DFT results

[DFT-HSE06] MgAg2Sn (space group P4/mmm): unit cell volume (4 atoms) = 78.60 Å³, volume per atom = 19.65 Å³
[DFT-PBEsol] MgZnS2 (space group R3m): unit-cell volume (hexagonal axes) = 249.5 Å³, number of formula units Z = 3, volume per atom = 20.79 Å³
[r²SCAN+U] Mn13Fe11O32 (space group P-1, #2): unit-cell volume (Z = 1) = 623.3 Å³
[DFT-r2SCAN] Co2Pt2Ni3 (space group C2/m, #12): unit-cell volume = 170.1 Å³, number of formula units Z = 2
[PET-OMat-S (machine-learned potential)] PdAgZnCd (space group F-43m, #216): unit cell volume = 271.3 Å³, number of atoms in the cell = 16
[DFT-r2SCAN] wurtzite-stannite copper cadmium germanium sulfide (space group Pmn2_1, #31): volume of the conventional unit cell = 316.6 Å³, number of formula units Z = 2
[HSE06+D3] In7GaSe4S4 (space group P3m1, #156): conventional cell volume = 446.7 Å³, number of formula units Z = 1
[DFT-PBEsol] Ag2Se3 (space group Immm, #71): unit cell volume (Z = 2) = 217.8 Å³
[PET-MAD-S 1.6 (machine-learned potential)] cubic rubidium cadmium trifluoride: conventional cell volume (5 atoms) = 85.63 Å³, volume per atom = 17.13 Å³
[DFT-r2SCAN] Tl6Sb5Bi (space group P-4m2, #115): cell volume (Z = 1) = 457.8 Å³, volume per atom = 38.15 Å³
[Tersoff (force field)] open-framework silicon (Si24) (space group Cmcm, #63): unit cell volume (24 atoms) = 527.6 Å³, volume per atom = 21.98 Å³
[DFT-r2SCAN] NiAs-type manganese antimonide: unit cell volume (4 atoms) = 86.59 Å³
[DFT-PBEsol] Hf2GeO6 (space group P-3m1, #164): volume of the conventional unit cell (Z = 1) = 91.71 Å³, volume per atom = 10.19 Å³
[DFT-PBEsol] Na2Ag2STe (space group P4mm, #99): cell volume (6 atoms) = 132.1 Å³, volume per atom = 22.02 Å³
[PET-MAD-S 1.6 (machine-learned potential)] InAlSb2 (space group P-4m2, #115): volume of the conventional unit cell = 128.5 Å³, number of formula units Z = 1
[DFT-PBEsol] NbPtIr4 (space group F-43m, #216): unit cell volume (Z = 4) = 372.4 Å³
[r²SCAN+D3(BJ)] LiSe8 (space group C2/m): unit cell volume (Z = 2) = 455.8 Å³, volume per atom = 25.32 Å³
[PET-MAD-S 1.6 (machine-learned potential)] Na6CSe (space group P-6m2, #187): volume of the unit cell (Z = 1) = 178.1 Å³, volume per atom = 22.26 Å³
[DFT-r2SCAN] Ti2MnIr (space group Pm, #6): unit cell volume (Z = 1) = 60.96 Å³
[DFT (LDA)] Ca2Sn2SiGeO10 (space group C2): volume of the conventional unit cell = 386.0 Å³, number of atoms in the cell = 32
[SevenNet-l3i5 (machine-learned potential)] GaAl2N3 (space group P31m, #157): volume of the conventional unit cell = 131.8 Å³, number of formula units Z = 2
[DFT-PBEsol] TaNb2Mn3Co3Ga3 (space group Imm2, #44): conventional cell volume (24 atoms) = 303.8 Å³
[DFT-r2SCAN] Ta4AlC2 (space group Cmcm, #63): cell volume V (Z = 4) = 386.1 Å³
[PBEsol+D3(BJ)] CdMg3S4 (space group Pmm2, #25): volume of the unit cell = 179.2 Å³, number of formula units Z = 1
[r²SCAN+rVV10] Ti4Fe (space group I4/m, #87): unit-cell volume = 152.0 Å³, number of formula units Z = 2
[DFT-PBEsol] HgCdSeTe (space group P-4m2, #115): conventional cell volume (8 atoms) = 251.6 Å³, volume per atom = 31.44 Å³
[r²SCAN+rVV10] Zn3BeTe4 (space group I-42m, #121): unit cell volume = 425.0 Å³, number of atoms in the cell = 16, volume per atom = 26.56 Å³
[DFT-r2SCAN] TaW2Mo2 (space group P4/nmm): unit cell volume (Z = 2) = 161.5 Å³, volume per atom = 16.15 Å³
[r²SCAN+rVV10] ferric oxyhydroxide (space group P2/c, #13): unit-cell volume (Z = 4) = 141.8 Å³, volume per atom = 8.860 Å³
[DFT-r2SCAN] CaSnN2 (space group P6_3/mmc, #194): unit cell volume (8 atoms) = 104.6 Å³, volume per atom = 13.07 Å³
[rev-vdW-DF2] selenium oxydifluoride (space group Pca2_1, #29): unit cell volume (16 atoms) = 248.6 Å³
[DFT-PBE] C15 CaPt2: volume of the unit cell (24 atoms) = 458.9 Å³